Computed values

Formula & Case & Method & Migration barrier for interstitial Cu along the easiest path, by a learned potential [eV] \\
\hline
pyrochlore Cd₂Sb₂O₇ & ion: Cu, by: interstitial, directions: 1 & a learned potential (on structures that it relaxed and DFT didn't) & 2.42 \\